BInN2 in P-6m2, no. 187 by vdW-DF-cx -> cell volume V 59.02 Å³, number of atoms in the cell 4
LiBa2Zn in R3m by rev-vdW-DF2 -> volume of the unit cell (hexagonal axes, Z = 3) 478.1 Å³
TiMoTaC3 in C2/m by MACE-MPA-0 (machine-learned potential) -> conventional cell volume (24 atoms) 254.5 Å³, volume per atom 10.60 Å³
cesium yttrium thallium telluride CsY2TlTe4 in P-6m2, no. 187 by HSE06 -> volume of the unit cell (8 atoms) 297.4 Å³
lanthanum copper sulfide LaCuS2 in P21/c, no. 14 by PBE -> unit cell volume (16 atoms) 335.2 Å³
Na2SnGeCl6 in R3 by PBEsol -> cell volume V (hexagonal axes) 829.4 Å³, number of formula units Z 3, volume per atom 27.65 Å³
Hf2TcOs in P4/mmm by r²SCAN -> cell volume (4 atoms) 68.12 Å³
indium tin nitride In31SnN32 in Pm-3m, no. 221 by r²SCANh -> volume of the unit cell 802.6 Å³, number of formula units Z 1
magnesium zinc oxide Mg5Zn2O7 in I4/mmm, no. 139 by rigid-ion Morse (force field) -> volume of the conventional unit cell (28 atoms) 263.0 Å³, volume per atom 9.392 Å³
Br2CdF2Rb2 in I4/mmm, no. 139 by SevenNet-0 (machine-learned potential) -> unit-cell volume (Z = 2) 382.2 Å³
intermetallic Li2Ag5 in C2/m, no. 12 by PBE -> volume of the conventional unit cell 238.2 Å³, number of atoms in the cell 14
intermetallic HoIrPb in P-62m, no. 189 by r²SCAN -> cell volume V (Z = 3) 194.6 Å³
intermetallic CaGaPb in P63/mmc, no. 194 by OFR2 -> unit cell volume 310.4 Å³, number of atoms in the cell 12, volume per atom 25.87 Å³
strontium samarium oxide Sr29Sm2O32 in I4/mmm, no. 139 by r²SCAN -> volume of the conventional unit cell (Z = 2) 2180 Å³
intermetallic Sc3Co4Cu in R-3m, no. 166 by SevenNet-0 (machine-learned potential) -> volume of the unit cell (hexagonal axes) 340.0 Å³, number of atoms in the cell 24
C22H14F2 in P-1, no. 2 by r²SCAN+rVV10 -> cell volume V (76 atoms) 731.9 Å³
cesium silver tungsten selenide CsAgWSe4 in I-4, no. 82 by HSEsol -> unit cell volume (14 atoms) 425.9 Å³, volume per atom 30.42 Å³
h-yttrium indium oxide by MACE-MPA-0 (machine-learned potential) -> conventional cell volume (Z = 6) 435.4 Å³, volume per atom 14.51 Å³
GeSiSm2 in Amm2, no. 38 by r²SCAN -> volume of the unit cell 189.4 Å³, number of atoms in the cell 8
intermetallic CoNiCu3 in Imm2, no. 44 by EAM (force field) -> unit cell volume (Z = 2) 114.8 Å³, volume per atom 11.48 Å³
intermetallic HfPtCuIn in F-43m, no. 216 by r²SCAN -> volume of the conventional unit cell 270.8 Å³, number of atoms in the cell 16
hafnium iron sulfide Hf5FeS6 in P-31m, no. 162 by PET-OMat-S (machine-learned potential) (remark: not the ground state) -> unit cell volume 199.6 Å³, number of formula units Z 1, volume per atom 16.64 Å³
HgCoPuO6 in P-31c by r²SCAN+U -> unit cell volume (Z = 2) 227.5 Å³
intermetallic ZrZn3 in P63/mmc, no. 194 by SevenNet-0 (machine-learned potential) -> cell volume V 132.2 Å³, number of formula units Z 2
intermetallic Ac2NiCu in Fm-3m, no. 225 by r²SCAN -> cell volume 416.2 Å³, number of atoms in the cell 16
SSe3SnV in Cm, no. 8 by r²SCAN+rVV10 -> unit cell volume 276.2 Å³, number of atoms in the cell 12
calcium tantalum niobium nitride Ca4TaNbN6 in C2, no. 5 by r²SCAN -> unit cell volume 368.3 Å³, number of formula units Z 2
iron gallium telluride FeGa2Te5 in Pmn21, no. 31 by r²SCAN+rVV10 -> unit cell volume (Z = 10) 2291 Å³, volume per atom 28.64 Å³
C4K3O4Rb in Amm2, no. 38 by HSE06 -> unit cell volume 416.7 Å³, number of formula units Z 2
rubidium scandium chromium fluoride Rb4ScCr2F12 in Imma, no. 74 by r²SCAN+U -> conventional cell volume (Z = 4) 1221 Å³
potassium cyanamide in C2/m, no. 12 by r²SCAN+rVV10 -> conventional cell volume (Z = 2) 175.2 Å³
scandium hafnium oxide ScHfO in P4/nmm, no. 129 by HSE06 -> conventional cell volume 89.76 Å³, number of formula units Z 2, volume per atom 14.96 Å³